When chalcopyrite InLiSe2 is calculated with r2SCAN+rVV10, the average electron effective mass is 0.26 mₑ. When Ca2SCl2 (space group R-3m) is calculated with r2SCAN+rVV10, the average electron effective mass is 0.84 mₑ. When As4Se5 (space group P21/m, #11) is calculated with r2SCAN+D3(BJ), the average electron effective mass is 0.52 mₑ. We ran DFT (r2SCAN) on LaMnN4Sr (space group P21/m, #11) and found that its average electron effective mass is 1.70 mₑ. We ran DFT (r2SCAN) on YbSi2O2N2 (space group P1) and found that its average electron effective mass is 0.61 mₑ. We ran r2SCAN+rVV10 on C5H6O2S3Se (space group P21/c) and found that its average electron effective mass is 4.10 mₑ. We ran DFT (LDA) on Ag2SrTe2 (space group P-3m1, #164) and found that its average electron effective mass is 0.09 mₑ. We ran DFT (r2SCAN) on BrCs2I5K4 (space group Amm2, #38) and found that its average electron effective mass is 0.37 mₑ.